Calculated properties

DFT-r2SCAN predicts that spinel Sn3N4 (Fd-3m) has a high-frequency edge of the phonon DOS of 741 1/cm, a phonon band centre of 385 1/cm, a TD derived from the average phonon frequency of 738 K, a largest gap in the phonon spectrum of 72 1/cm, a ZPVE of 71.6 meV/atom and a mass-specific isochoric heat capacity at 298 K of 0.311 J/g·K.

DFT-r2SCAN predicts that Al3OsU2 (#194) has a high-frequency edge of the phonon DOS of 427 1/cm, a phonon band centre of 189 1/cm, a TD derived from the average phonon frequency of 362 K, a largest gap in the phonon spectrum of 41 1/cm, a ZPVE of 35.1 meV/atom and a mass-specific isochoric heat capacity at 298 K of 0.184 J/g·K.

DFT-r2SCAN gives Ir3Si4 (#62) a high-frequency edge of the phonon DOS of 500 1/cm, a phonon band centre of 257 1/cm, a TD derived from the average phonon frequency of 493 K, a largest gap in the phonon spectrum of 47 1/cm, a ZPVE of 47.8 meV/atom and a mass-specific isochoric heat capacity at 298 K of 0.219 J/g·K.

DFT-r2SCAN gives NaHgF3 (P213) a high-frequency edge of the phonon DOS of 415 1/cm, a highest LO phonon frequency at Γ of 413 1/cm, a phonon band centre of 195 1/cm, a TD derived from the average phonon frequency of 375 K, a largest gap in the phonon spectrum of 32 1/cm and a ZPVE of 36.3 meV/atom.

DFT-r2SCAN predicts that kieserite-type MgSeO4·H2O has a high-frequency edge of the phonon DOS of 3360 1/cm, a highest LO phonon frequency at Γ of 3359 1/cm, a phonon band centre of 707 1/cm, a TD derived from the average phonon frequency of 1356 K, a largest gap in the phonon spectrum of 1629 1/cm and a ZPVE of 131.5 meV/atom.

DFT-r2SCAN gives HgMnS2 (#166) (remark: has imaginary modes; may be too low, without LO-TO splitting) a high-frequency edge of the phonon DOS of 378 1/cm.

r2SCAN+U predicts that BaMo2(P2O7)2 (C2/c) has a high-frequency edge of the phonon DOS of 1245 1/cm, a highest LO phonon frequency at Γ of 1237 1/cm, a phonon band centre of 496 1/cm, a TD derived from the average phonon frequency of 951 K, a largest gap in the phonon spectrum of 170 1/cm and a ZPVE of 92.2 meV/atom.

DFT-r2SCAN gives SrCaAl2Si2N6 (P1) a high-frequency edge of the phonon DOS of 1043 1/cm, a highest LO phonon frequency at Γ of 1043 1/cm, a phonon band centre of 483 1/cm, a TD derived from the average phonon frequency of 926 K, a largest gap in the phonon spectrum of 34 1/cm and a ZPVE of 89.7 meV/atom.

DFT-r2SCAN gives Bi3O3S (R-3) (remark: has imaginary modes; may be too low, without LO-TO splitting) a high-frequency edge of the phonon DOS of 498 1/cm.

r2SCAN+U predicts that MnSc2SnO6 (R3) has a high-frequency edge of the phonon DOS of 677 1/cm, a highest LO phonon frequency at Γ of 677 1/cm, a phonon band centre of 351 1/cm, a TD derived from the average phonon frequency of 674 K, a largest gap in the phonon spectrum of 15 1/cm and a ZPVE of 65.3 meV/atom.

r2SCAN+U gives BaMn2NdO5 (#123) (remark: has imaginary modes; may be too low, without LO-TO splitting) a high-frequency edge of the phonon DOS of 550 1/cm.

DFT-r2SCAN predicts that A15 AuZr3 (#223) has a high-frequency edge of the phonon DOS of 234 1/cm, a phonon band centre of 129 1/cm, a TD derived from the average phonon frequency of 247 K, a largest gap in the phonon spectrum of 0 1/cm, a ZPVE of 24.0 meV/atom and a mass-specific isochoric heat capacity at 298 K of 0.205 J/g·K.

DFT-r2SCAN predicts that (H3O)LiSO4 (Pna21) has a high-frequency edge of the phonon DOS of 3019 1/cm, a highest LO phonon frequency at Γ of 3019 1/cm, a phonon band centre of 837 1/cm, a TD derived from the average phonon frequency of 1605 K, a largest gap in the phonon spectrum of 844 1/cm and a ZPVE of 155.6 meV/atom.

DFT-r2SCAN gives F8LaSr2 (#71) a high-frequency edge of the phonon DOS of 404 1/cm, a phonon band centre of 212 1/cm, a TD derived from the average phonon frequency of 407 K, a largest gap in the phonon spectrum of 0 1/cm, a ZPVE of 39.4 meV/atom and a mass-specific isochoric heat capacity at 298 K of 0.533 J/g·K.

DFT-r2SCAN predicts that CsTh2(PO4)3 (C2/c) has a high-frequency edge of the phonon DOS of 1181 1/cm and a highest LO phonon frequency at Γ of 1181 1/cm.

r2SCAN+U predicts that F2FeO4PSr (#14) has a high-frequency edge of the phonon DOS of 1153 1/cm, a phonon band centre of 402 1/cm, a TD derived from the average phonon frequency of 772 K, a largest gap in the phonon spectrum of 284 1/cm, a ZPVE of 74.8 meV/atom and a mass-specific isochoric heat capacity at 298 K of 0.592 J/g·K.